First-principles data

Q: What does r2SCAN give for Hf2Co2Pt in P4/mbm?
A: The Vzz(Hf) is 10.2 ×10²¹ V/m², the magnitude of e²qQ/h at the Hf site is 831 MHz, the highest Hf NQR frequency is 177 MHz and the Vzz(Co) is 3.81 ×10²¹ V/m².

Task: estimate the r2SCAN result for Sc12Ni6Bi intermetallic in Im-3.
Answer: Vzz(Sc) -2.32 ×10²¹ V/m², electric field gradient asymmetry η at the scandium nucleus 0.66, magnitude of e²qQ/h at the Sc site 12.4 MHz, highest Sc NQR frequency 2.53 MHz, Vzz(Ni) -8.69 ×10²¹ V/m² and electric field gradient asymmetry η at the nickel nucleus 0.88

Task: estimate the r2SCAN result for yttrium magnesium carbide (Y3Mg2C) in Cmmm.
Answer: Vzz(Mg) 1.61 ×10²¹ V/m², electric field gradient asymmetry η at the magnesium nucleus 0.06, magnitude of e²qQ/h at the Mg site 7.73 MHz, highest Mg NQR frequency 2.32 MHz, Vzz(C) 0.76 ×10²¹ V/m² and electric field gradient asymmetry η at the carbon nucleus 0.46

Task: estimate the r2SCAN result for magnesium manganese gold nitride (MgMn2AuN) in P4/mmm.
Answer: Vzz(Mg) -2.12 ×10²¹ V/m², electric field gradient asymmetry η at the magnesium nucleus 0.00, magnitude of e²qQ/h at the Mg site 10.2 MHz, highest Mg NQR frequency 3.06 MHz, Vzz(Mn) -9.21 ×10²¹ V/m² and electric field gradient asymmetry η at the manganese nucleus 0.24

Q: What does r2SCAN give for hafnium cobalt silicide (HfCo6Si4) in P-6m2?
A: The Vzz(Hf) is -12.6 ×10²¹ V/m², the electric field gradient asymmetry η at the hafnium nucleus is 0.00, the magnitude of e²qQ/h at the Hf site is 1023 MHz and the highest Hf NQR frequency is 219 MHz.

Q: What does r2SCAN give for Y2Ru3Ga intermetallic in R-3m?
A: The Vzz(Y) is -1.24 ×10²¹ V/m², the electric field gradient asymmetry η at the yttrium nucleus is 0.00, the Vzz(Ru) is -6.11 ×10²¹ V/m², the electric field gradient asymmetry η at the ruthenium nucleus is 0.92, the magnitude of e²qQ/h at the Ru site is 68.0 MHz and the highest Ru NQR frequency is 18.2 MHz.

Task: estimate the r2SCAN result for HfGa4Al intermetallic in P2_1/m.
Answer: Vzz(Hf) -4.91 ×10²¹ V/m², electric field gradient asymmetry η at the hafnium nucleus 0.63, magnitude of e²qQ/h at the Hf site 400 MHz, highest Hf NQR frequency 82.2 MHz, Vzz(Al) 2.81 ×10²¹ V/m² and electric field gradient asymmetry η at the aluminum nucleus 0.97

Q: What does r2SCAN give for barium palladium silicide (BaPd3Si) in Imma?
A: The Vzz(Ba) is -4.62 ×10²¹ V/m², the electric field gradient asymmetry η at the barium nucleus is 0.45, the magnitude of e²qQ/h at the Ba site is 26.4 MHz, the highest Ba NQR frequency is 13.6 MHz, the Vzz(Si) is -4.45 ×10²¹ V/m² and the electric field gradient asymmetry η at the silicon nucleus is 0.05.

Task: estimate the r2SCAN result for Ti5MnIr6 intermetallic in Immm.
Answer: Vzz(Mn) -0.56 ×10²¹ V/m², electric field gradient asymmetry η at the manganese nucleus 0.28, magnitude of e²qQ/h at the Mn site 4.48 MHz and highest Mn NQR frequency 1.32 MHz

Task: estimate the r2SCAN result for AlH3 in R-3c.
Answer: Vzz(Al) -0.03 ×10²¹ V/m², electric field gradient asymmetry η at the aluminum nucleus 0.00, magnitude of e²qQ/h at the Al site 0.108 MHz, highest Al NQR frequency 0.032 MHz, Vzz(H) 1.34 ×10²¹ V/m² and electric field gradient asymmetry η at the hydrogen nucleus 0.14

Q: What does r2SCAN give for Cu2Au6Ga intermetallic in P4_2/mnm?
A: The Vzz(Cu) is -0.72 ×10²¹ V/m², the electric field gradient asymmetry η at the copper nucleus is 0.12, the magnitude of e²qQ/h at the Cu site is 3.83 MHz, the highest Cu NQR frequency is 1.92 MHz, the Vzz(Ga) is 2.77 ×10²¹ V/m² and the electric field gradient asymmetry η at the gallium nucleus is 0.08.

Task: estimate the r2SCAN result for tantalum niobium antimonide (Ta5Nb6Sb) in Immm.
Answer: Vzz(Sb) 3.16 ×10²¹ V/m², electric field gradient asymmetry η at the antimony nucleus 0.67, magnitude of e²qQ/h at the Sb site 41.5 MHz and highest Sb NQR frequency 11.6 MHz